Calculated properties

At the r²SCAN+rVV10 level, a (221)-oriented surface of orthorhombic lithium orthotitanate [Cmcm, orthorhombic] shows a surface energy of 0.90 J/m2.
According to OFR2, tetragonal CuNbAl2 [P4/mmm, tetragonal] (in the unit cell of TiNbAl2) has a density of states within about 0.2 eV of the Fermi level of 0.298 states/eV per atom and a mean Fermi velocity of 5.489 10⁵ m/s.
At the HSE06 + SOC level, CB electrons in monoclinic BaWTeO5F2 [P2_1/c, monoclinic] shows a Seebeck coefficient at 300 K (doping 1e+18 per cm³) of -678 μV/K, a Seebeck coefficient at 300 K (doping 1e+19 per cm³) of -479 μV/K, a Seebeck coefficient at 300 K (doping 1e+20 per cm³) of -281 μV/K and a Seebeck coefficient at 300 K (doping 1e+21 per cm³) of -78 μV/K.
At the DFT-r2SCAN level, orthorhombic Ti2TaPd3 [Cmmm, orthorhombic] shows a nearest neighbours (Ti–Pd) of 2.79 Å, a nearest neighbours (Pd–Pd) of 2.80 Å and a nearest neighbours (Ti–Ta) of 2.80 Å.
According to r²SCAN+rVV10, GdPoAt [Pmmn] has a field gradient Vzz (At) of -31.4 ×10²¹ V/m² and a field gradient's asymmetry (At) of 0.02.
According to DFT-r2SCAN, orthorhombic Cr2PdPt5 [Pbam, orthorhombic] has a states at the Fermi level per eV per atom of its element (Cr 3d) of 1.27, a states at the Fermi level per eV per atom of its element (Pd 4d) of 1.06 and a states at the Fermi level per eV per atom of its element (Pt 5d) of 1.14.
According to optB88-vdW, NaKIn2O2 [Cm] has a computed band gap of 0.32 eV.
At the r²SCAN+U+rVV10 level, quadruple perovskite Cs4Bi2MnCl12 shows a rms displacement at 298 K (Cs, c) of 0.175 Å, a rms displacement at 298 K (Cs, perpendicular to c) of 0.175 Å, a rms displacement at 298 K (Bi, c) of 0.118 Å, a rms displacement at 298 K (Bi, perpendicular to c) of 0.123 Å, a rms displacement at 298 K (Mn, c) of 0.113 Å and a rms displacement at 298 K (Mn, perpendicular to c) of 0.122 Å.
At the rMS-RPBEl level, hexagonal Mn6BSi2 [P-62m, hexagonal] (spin-unpolarized) shows a density of states within about 0.2 eV of the Fermi level of 1.592 states/eV per atom and an energy relative to the ferromagnetic start of 254.4 meV per Mn atom.
According to r²SCAN+rVV10, F-43m InAs(110) on I-42d ZnSnAs2(110) has a work of separation of 1.48 J/m², a shortest distance across of 2.43 Å and an interface dipole of -0.13 eV.
According to vdW-DF-cx, Mo substituting for Ag in AgInTe2 [I-42d] (10% Mo) (remark: doubtful) has a net spin moment of the cell of 0.292 μB and a largest spin moment on one atom of 0.158 μB.
According to r²SCAN+rVV10, a-SiO2–CaO–Al2O3 (47.8 mol% SiO2, 43.5 mol% CaO, 8.7 mol% Al2O3) (remark: a learned potential made the glass) has a Cahill-Pohl minimum thermal conductivity at 300 K of 1.0 W/(m K), a Cahill-Pohl minimum thermal conductivity at high temperature of 1.2 W/(m K), a longitudinal speed of sound of 5.79 km/s and a transverse speed of sound of 3.10 km/s.
According to DFT-r2SCAN, the a-Al2O3–AlIr interface (remark: a learned potential made the glass) has a work function of the parted electrode of 4.27 eV and a unrelaxed work of separation of 2.02 J/m².
At the DFT-r2SCAN level, tetragonal Fr2K2OBr2 [I4/mmm, tetragonal] (in the unit cell of Fr2K2OI2) shows a lowest optical phonon at the zone centre (negative if imaginary) of 26.99 cm⁻¹, a mean electronic relative permittivity of 2.691 and a long-wavelength refractive index (mean over directions) of 1.641.
According to HSE06 + SOC, tetragonal Cu2MgSnTe4 [I-42m, tetragonal] has a undoped Seebeck coefficient (600 K) of -160 μV/K and a undoped Seebeck coefficient (900 K) of -64 μV/K.
At the DFT-r2SCAN level, monoclinic BaSrBi2O6 [P2_1, monoclinic] shows a gap slope with pressure of -1.4 meV/GPa, a computed gap slope with log volume of 0.16 eV, a computed least direct gap slope with log volume of -0.21 eV and a hydrostatic bulk modulus of 113 GPa.
At the DFT-HSE06 level, CdMgSe2 [P4/mmm] (on the lattice of CdMgS2) (remark: doubtful) shows a computed band gap of 0.76 eV.
At the r²SCAN+rVV10 level, Ac10N9H [P4/m] shows a net moment of 0.00 μB/atom.
At the DFT-r2SCAN level, cubic K4ZnPu3O12 [Im-3m, cubic] shows a magnetisation of 0.24 T.
At the DFT-r2SCAN level, rhombohedral CsInS2 [R-3m, rhombohedral] shows a volume of 27.0 Å³/atom.
According to DFT-r2SCAN, triclinic NiPdTe2 [P-1, triclinic] has a mean Bader basin volume (Ni) of 12.2 Å³, a mean Bader basin volume (Pd) of 19.1 Å³ and a mean Bader basin volume (Te) of 28.7 Å³.
At the DFT-r2SCAN level, orthorhombic Fe14CoGe [Cmmm, orthorhombic] shows a computed band gap of 0.00 eV.
According to DFT-r2SCAN, orthorhombic Ho6Co2Ga [Immm, orthorhombic] has an elastic constant (C44) of 36.5 GPa, an elastic constant (C55) of 33.1 GPa and an elastic constant (C66) of 29.5 GPa.
At the r²SCAN+U level, monoclinic Eu2Co3O8 [C2/m, monoclinic] shows a nearest neighbours (Co–O) of 1.87 Å and a nearest neighbours (Eu–O) of 2.17 Å.
At the DFT-r2SCAN level, orthorhombic LaAgSi2 [Cmcm, orthorhombic] shows a mean Bader basin volume (La) of 22.1 Å³, a mean Bader basin volume (Ag) of 19.3 Å³ and a mean Bader basin volume (Si) of 20.2 Å³.
At the DFT-PBEsol level, rhombohedral Zr3N2 [R-3m, rhombohedral] (+1.2% uniaxial deformation along [1-100]) shows a lowest optical phonon at the zone centre (negative if imaginary) of 90.22 cm⁻¹.
According to DFT-HSE06, monoclinic Cu4Mg2HfTiO8 [C2, monoclinic] has an energy of formation of -2.17 eV/atom.
At the DFT-r2SCAN level, hexagonal TaPtCu [P-6m2, hexagonal] shows a volume of 14.8 Å³/atom.
According to HSE06 with r²SCAN's spin-orbit shift, monolayer W0.25Mo0.75Te2 stacked on monolayer MoS2 has a computed lower sheet's gap of 2.074 eV and a computed upper sheet's gap of 1.328 eV.
At the DFT-r2SCAN level, tetragonal Sr2ZnSbO6 [I4/m, tetragonal] shows a plasma frequency of 2.13 eV, a rms Fermi velocity of 2.02 ×10⁵ m/s, a resistivity times mean free path of 23.2 ×10⁻¹⁶ Ω m², a lowest plasma frequency of 2.11 eV, a highest plasma frequency of 2.17 eV and a resistivity times mean free path along best axis of 22.0 ×10⁻¹⁶ Ω m².
At the a photovoltaic cell's simulation (drift-diffusion, with HSE06's gap and AMSET on r²SCAN's bands) level, monoclinic Rb4PtC2I2 [C2/m, monoclinic] (light: sun, lifetime: 1, gap: HSE06, bands: semilocal) shows a cell efficiency in sunlight of 16.7 %, an open-circuit voltage in sunlight of 0.79 V, a short-circuit current per watt in sunlight of 276 mA/W and a fill factor in sunlight of 77 %.
According to DFT-r2SCAN, rhombohedral NaHoO2 [R-3m, rhombohedral] has a bulk modulus of 94 GPa.